DFT results

* Ti2P in P-62m, no. 189: GGA-PBEsol conventional cell volume 129.0 Å³, number of atoms in the cell 9, volume per atom 14.33 Å³
* InGa3N4 in P3m1: PET-MAD-S 1.6 (machine-learned potential) cell volume V 99.11 Å³, number of formula units Z 1
* Al4PAs3 in P3m1: r2SCAN+rVV10 cell volume V 177.1 Å³, number of formula units Z 1, volume per atom 22.14 Å³
* Mn6BiO8 in Fm-3m, no. 225: PBE+U unit cell volume 957.6 Å³, number of formula units Z 4
* Nb2AlB6 in P6/mmm: r2SCAN+rVV10 unit-cell volume 80.91 Å³, number of atoms in the cell 9
* CsNpCuS3 in Cmcm, no. 63: GGA-PBEsol unit cell volume 597.1 Å³, number of formula units Z 4, volume per atom 24.88 Å³
* NiAlNO in P4/nmm, no. 129: GGA-PBEsol cell volume V (Z = 2) 83.37 Å³
* HfZrVN2 in R3m, no. 160: HSEsol unit cell volume (hexagonal axes) 183.2 Å³, number of atoms in the cell 15
* Hf2Cu2PbSiAs2 in P-4m2: HISS conventional cell volume 137.8 Å³, number of formula units Z 1
* Cs3KH4S2Se2 in P1: GGA-PBEsol unit cell volume (12 atoms) 353.0 Å³, volume per atom 29.42 Å³
* Y2ScAlN4 in Cmmm, no. 65: GGA-PBEsol cell volume 198.5 Å³, number of formula units Z 2, volume per atom 12.41 Å³
* Mg9CoPd2Au6 in P-31m: r²SCAN unit cell volume 302.4 Å³, number of atoms in the cell 18, volume per atom 16.80 Å³
* LaMoN3 in Ama2, no. 40: rSCAN volume of the conventional unit cell (20 atoms) 323.8 Å³, volume per atom 16.19 Å³
* CuY3N in Pm-3m: HSEsol unit cell volume (Z = 1) 104.1 Å³
* CSi4 in C2/m, no. 12: PET-OMat-S (machine-learned potential) unit-cell volume 316.6 Å³, number of atoms in the cell 20
* Ba7SrTa32O88 in P312, no. 149: r²SCAN volume of the unit cell (128 atoms) 1716 Å³, volume per atom 13.41 Å³
* CoZnIn2 in P4_2/mnm, no. 136: r²SCAN unit cell volume (Z = 4) 297.9 Å³
* Sr3AlSb3 in Cmce: r2SCAN+rVV10 volume of the conventional unit cell (56 atoms) 1907 Å³, volume per atom 34.06 Å³
* B2 RuTi in Pm-3m: r2SCAN+rVV10 volume of the conventional unit cell (Z = 1) 28.74 Å³
* Zn7CdS8 in P3m1, no. 156: MACE-MPA-0 (machine-learned potential) volume of the conventional unit cell 335.2 Å³, number of formula units Z 1
* AgSiF6 in P-1, no. 2: r²SCAN unit cell volume 96.48 Å³, number of formula units Z 1
* CaScMg7Sn in Cmcm, no. 63: r²SCAN cell volume V (40 atoms) 972.4 Å³, volume per atom 24.31 Å³
* Hf4TiZn5 in P4/mmm: PET-OMAD-S (machine-learned potential) unit cell volume (10 atoms) 168.8 Å³
* CsBaPS4 in Pnma, no. 62: r²SCAN volume of the conventional unit cell 821.0 Å³, number of atoms in the cell 28